Task: estimate the r2SCAN+rVV10 shifted to the HSE06 gap result for Cl4 K1 Rb2 Tl1 (P2/m, No. 10).
Answer: E_onset (direct absorption, α = 1/μm) 5.15 eV, theoretical absorption onset energy minus bandgap 0.12 eV, E_onset (direct absorption, α = 10/μm) 5.62 eV, α_dir(589 nm) 0.00 per μm and ideal PCE at 0.5 μm absorber thickness (direct transitions only) 0.0 %

Task: estimate the r2SCAN shifted to the HSE06 gap result for H6 K2 Zr1 (Ama2, No. 40).
Answer: E_onset (direct absorption, α = 1/μm) 4.34 eV, theoretical absorption onset energy minus bandgap 0.07 eV, E_onset (direct absorption, α = 10/μm) 4.61 eV, α_dir(589 nm) 0.00 per μm and ideal PCE at 0.5 μm absorber thickness (direct transitions only) 0.0 %